{"compound": "ScTiGe(001) slab", "space_group": "P4/nmm", "method": "DFT (PBEsol)", "E_surf [J/m2]": 1.03}
{"compound": "YMg2Pd(001) slab", "space_group": "Cmcm", "system": "outermost layer Mg, subsurface YPd", "method": "r2SCAN meta-GGA", "E_surf [J/m2]": 1.01}
{"compound": "CoP2(010) slab", "space_group": "P2_1/c", "system": "outermost layer P, subsurface Co", "method": "r2SCAN meta-GGA", "E_surf [J/m2]": 1.79}
{"compound": "Sc4MgAg3", "space_group": "Pmmm", "system": "(010) surface", "method": "r2SCAN meta-GGA", "E_surf [J/m2]": 1.19}
{"compound": "Zr3Ni(111) slab", "space_group": "Cmcm", "system": "no spin", "method": "r2SCAN meta-GGA", "remark": "perhaps lowered by a distortion", "E_surf [J/m2]": 1.65}
{"compound": "HfSe2S(102) slab", "space_group": "P2_1/m", "method": "r2SCAN+rVV10", "E_surf [J/m2]": 0.33}
{"compound": "SnBrCl", "space_group": "Pnma", "system": "(101) surface, ending in 2 Br over Sn", "method": "r2SCAN+rVV10", "E_surf [J/m2]": 0.19}
{"compound": "Hf4C3S(0001) slab", "space_group": "P6_3/mmc", "method": "r2SCAN meta-GGA", "E_surf [J/m2]": 1.42}